DFT results

With r²SCAN, we obtain for SrPd5Sn3 [Cmcm, #63] a width of the hyperbolic region of 0.00 eV and a mean imaginary dielectric constant ε₂ due to interband transitions at wavelengths of 800 to 2500 nm of 42.